We ran r²SCAN on olivine-type NaSmGeO4 and found that its vibrational entropy S_vib at T = 50 K is 11.2 J/(mol K), its vibrational entropy S_vib at T = 100 K is 41.3 J/(mol K), its vibrational entropy S_vib at T = 200 K is 102.9 J/(mol K), its vibrational entropy S_vib at T = 298 K is 152.6 J/(mol K), its vibrational entropy S_vib at T = 600 K is 258.3 J/(mol K) and its vibrational entropy S_vib at T = 1000 K is 343.7 J/(mol K).